Computed values

We ran PBEsol+SOC on MgMnSe2 (P-4m2) (-1% biaxial strain in the (001) plane) and found that its magnetization M is 1.2 μB per atom.